Computed values

## Ga4SnSb2Te (space group I-42m), temperature: 600, bands: hse06, doping: 19
r2SCAN's bands fitted to HSE06's (with spin-orbit coupling) results
E_g used (HSE06+SOC, < 0 for band overlap): 0.61 eV